r2SCAN predicts that Pd2Ni2TiHf2As4 (Pm, monoclinic) has a resistivity times mean free path along worst axis of 338 ×10⁻¹⁶ Ω m².

r2SCAN gives AgMg16Sr2 (R3m, rhombohedral) a resistivity times mean free path along worst axis of 23.6 ×10⁻¹⁶ Ω m².